Computed values

Ag3F6Sc [P6322] / DFT (r2SCAN) (remark: elastically unstable) / theoretical density: 5.25 g/cm^3
O6RuScSr2 [Fm-3m], on the lattice of Ba2ScRuO6 / HSEsol (remark: without LO-TO splitting) / highest phonon wavenumber at q = 0 (without LO–TO splitting): 808 1/cm
Mn4RuW [F-43m] / DFT (r2SCAN) / DOS at E_F with SOC: 0.80 per eV per atom / cohesive energy including spin-orbit coupling: 4.30 eV per atom
BrCl3Cs2Pd [Amm2] / r²SCAN+rVV10 / zz component of the Cs electric-field-gradient tensor in its principal axis system: 4.70 ×10²¹ V/m² / (V_xx − V_yy)/V_zz at the Cs site: 0.76 / absolute value of the nuclear quadrupole coupling constant of cesium: 0.390 MHz / highest zero-field quadrupole resonance frequency of the Cs nuclei: 0.078 MHz / zz component of the Br electric-field-gradient tensor in its principal axis system: 39.4 ×10²¹ V/m² / (V_xx − V_yy)/V_zz at the Br site: 0.16